## Li$_2$Mn$_3$Te$_4$ (space group I$\bar{4}$2m, no. 121)
r2SCAN+rVV10 results
total magnetic moment: 0.00 μB per formula unit

## Sr$_2$Au$_5$Cd$_6$O$_2$ (space group I4/mmm, no. 139)
r2SCAN+rVV10 results
total spin moment per formula unit: 0.00 μB